{"compound": "Ca2Cu3AuAs4", "space_group": "P-4m2", "method": "r2SCAN", "volume-specific absorption cross-section σ_abs/V of a small sphere in H₂O (400–700 nm) [μm²/μm³]": 16, "volume-specific absorption cross-section σ_abs/V of a small sphere in H₂O (700–1350 nm) [μm²/μm³]": 7.9}
{"compound": "K2Zr(BO3)2", "space_group": "R-3m", "system": "antisite Zr on the K sublattice (ZrK)", "method": "r2SCAN with HSE06 band edges", "number of unpaired electrons in the +3 charge state": 0.00, "number of unpaired electrons in the +2 charge state": 1, "number of unpaired electrons in the +1 charge state": 0.00, "number of unpaired electrons in the 0 charge state": 1, "number of unpaired electrons in the -1 charge state": 0.00}
{"compound": "Cu2CdO4", "space_group": "I41/a", "system": "conduction electrons", "method": "HSE06 with spin–orbit coupling", "max. power factor/τ (T = 300 K) [×10¹⁰ W/(m K² s)]": 6.3, "max. power factor/τ (T = 600 K) [×10¹⁰ W/(m K² s)]": 16, "max. power factor/τ (T = 900 K) [×10¹⁰ W/(m K² s)]": 25}
{"compound": "TaMo2O6", "space_group": "P42nm", "method": "r2SCAN+DMFT at 600 K, paramagnetic", "highest DMFT-calculated instantaneous local moment along the quantization axis [Bohr magnetons]": 2.87, "maximum single-axis long-lived local moment of the paramagnetic phase from DMFT [Bohr magnetons]": 2.67}
{"compound": "ordered Mg0.75Zn0.25O", "space_group": "Cmmm", "method": "r2SCAN", "magnesium phonon band centre [cm^-1]": 345, "zinc phonon band centre [cm^-1]": 182, "oxygen phonon band centre [cm^-1]": 431}
{"compound": "CrPaZrO6", "space_group": "P-31c", "method": "r2SCAN+U", "Curie temp. [K]": 6.0, "mean-field ordering temperature [K]": 7.5, "T_CW [K]": 7.5, "magnon band width [meV]": 2.0, "spin-wave stiffness [meV Å²]": 6.7, "micromagnetic exchange constant [pJ/m]": 0.07}
{"compound": "Ta2Au", "space_group": "P42/mnm", "method": "r2SCAN", "mean Ta Bader volume [Å³]": 16.0, "mean Au Bader volume [Å³]": 20.7}
{"compound": "Zr4HfC4", "space_group": "I4/m", "method": "PBEsol", "electronic DOS in a window of about ±0.2 eV centered on the Fermi energy [states/eV per atom]": 0.264}
{"compound": "Ta2CrAg", "space_group": "P4/mmm", "method": "PBEsol+DMFT", "max. long-lived d moment (PM state) [Bohr magnetons]": 0.113, "largest unscreened (instantaneous) d-shell local moment [Bohr magnetons]": 1.747, "quasiparticle mass enhancement": 1.051}
{"compound": "As2Te2S", "space_group": "P-1", "system": "calculated at 300 K", "method": "r2SCAN+rVV10", "phonon frequency below which 50% of the heat is carried for a grain size of 100 nm [cm^-1]": 28, "phonon frequency below which 90% of the heat is carried for a grain size of 100 nm [cm^-1]": 88}
{"compound": "1T-chromium diselenide", "method": "r2SCAN+rVV10", "principal EFG component V_zz at the Cr site [×10²¹ V/m²]": -1.03, "η_Q(Cr)": 0.00, "magnitude of C_Q(Cr) [MHz]": 3.75, "Cr NQR frequency ν_NQR (highest line) [MHz]": 1.87, "principal EFG component V_zz at the Se site [×10²¹ V/m²]": -3.25, "η_Q(Se)": 0.00}
{"compound": "YMnSi", "space_group": "P4/nmm", "method": "r2SCAN", "principal EFG component V_zz at the Y site [×10²¹ V/m²]": 0.66, "η_Q(Y)": 0.00, "principal EFG component V_zz at the Mn site [×10²¹ V/m²]": 0.26, "η_Q(Mn)": 0.00, "magnitude of C_Q(Mn) [MHz]": 2.08, "Mn NQR frequency ν_NQR (highest line) [MHz]": 0.623}